Calculated properties

Compound, Space group, Theory, Result
tetragonal Cd₃S₂Te, I-4m2, r2SCAN, conventional cell volume (Z = 2) 340.7 Å³
monoclinic As₃Sb, Pm, PET-OMAD-S (machine-learned potential), conventional cell volume 92.35 Å³; number of formula units Z 1
Cu3Au-type Pt₃Sn, -, PBEsol, conventional cell volume (Z = 1) 64.30 Å³
hexagonal TiHfCAs, P-6m2, PBEsol, conventional cell volume 113.5 Å³; number of atoms in the cell 8; volume per atom 14.19 Å³